Calculated properties

At the PBEsol+DMFT level, MgIrNiGa in I4̄m2, No. 119 shows an electronic specific-heat coefficient γ of 5.028 mJ/(mol K²).

According to PBEsol+DMFT, CaMo₂O₅ in P2₁/m, No. 11 ((100) plane strained biaxially by +1.5%) has an electronic specific-heat coefficient γ of 12.528 mJ/(mol K²).

According to PBEsol+DMFT, Cr₈Co in I4/mmm, No. 139 has an electronic specific-heat coefficient γ of 49.968 mJ/(mol K²).

According to PBEsol+DMFT, AgCo₄ in I4/m, No. 87 ((001) plane strained biaxially by -3%) has an electronic specific-heat coefficient γ of 100.60 mJ/(mol K²).

At the PBEsol+DMFT level, V₆MoSi in Pm3̄, No. 200 shows an electronic specific-heat coefficient γ of 12.592 mJ/(mol K²).

At the PBEsol+DMFT level, CrFeCoRu in I4̄m2, No. 119 ((1,1) superlattice) shows an electronic specific-heat coefficient γ of 22.988 mJ/(mol K²).

At the PBEsol+DMFT level, Ti₆O in P3̄1c, No. 163 shows an electronic specific-heat coefficient γ of 11.984 mJ/(mol K²).

According to PBEsol+DMFT, the (101̄1) surface plane of Co₃Al₄ in R3̄m, No. 166 (film thickness 3.4 Å) has an electronic specific-heat coefficient γ of 48.706 mJ/(mol K²).

According to PBEsol+DMFT, Mo₃AlGa₂Sb₃ in Fmm2, No. 42 ((100) plane strained biaxially by -1.6%) has an electronic specific-heat coefficient γ of 2.700 mJ/(mol K²).

At the PBEsol+DMFT level, Co3Ni in Pm-3m (at 6 GPa) shows an electronic specific-heat coefficient γ of 72.60 mJ/(mol K²).

At the PBEsol+DMFT level, Ti₃MoAl₂ in Cmmm, No. 65 shows an electronic specific-heat coefficient γ of 5.268 mJ/(mol K²).

At the PBEsol+DMFT level, Ta₄Nb₃ in P6/mmm, No. 191 shows an electronic specific-heat coefficient γ of 18.130 mJ/(mol K²).